r2SCAN+rVV10 predicts that Mg(101̄1) on top of InGaP₂(100) [zincblende (110)] (remark: this method failed a lab check: work of separation) has an ideal work of separation (W_sep) of 1.36 J m-2.
r2SCAN with HSE06 band edges gives a K atom occupying a Ba lattice site (K_{Ba}) in Ba3 Nb2 O18 P4 in P1̄, triclinic (Wyckoff 2i, at 0.51 0.77 0.41 in direct coordinates) (remark: further charges may be stable) an unpaired electron count at charge 0 of 1 and an unpaired electron count at charge -1 of 0.00.
r²SCAN gives Cu6Zn2Ga in C2/m a G of 38.8 GPa, a modulus of elasticity of 107 GPa, a Poisson's ratio of 0.37, a density of 8.77 g cm⁻³, a bulk modulus under hydrostatic loading of 141 GPa and a universal anisotropy factor AU of 6.6.
r²SCAN predicts that Fe3 Ni1 Si4 in R3, rhombohedral has a μ0M of 0.29 T and a spin polarization at the Fermi level of -51 %.